Calculated properties

Crystal & Space group & Method & Calculated band gap [eV] \\
\hline
InAl2As3 & I-4m2, tetragonal & B3LYP & 2.24 \\
K3NaMgCl6 & R-3c, rhombohedral & DD-r2SCANH & 8.78 \\
TlTaO3 & Pm-3m, cubic & r2SCANh & 1.49 \\
Rb2In2H3 & C2/m, monoclinic & hybrid DFT (HSE06) & 0.91 \\
NaLiBa2F6 & P2_1/c, monoclinic & hybrid DFT (HSE06) & 9.04 \\
Nb4C3 & R-3m, rhombohedral & r2SCAN+rVV10 & 0.00 \\
Bi6O7Se2 & C2, monoclinic & hybrid DFT (HSE06) & 1.60 \\
GaMoI2Br4 & Pmma, orthorhombic & r2SCAN+U+rVV10 & 1.34 \\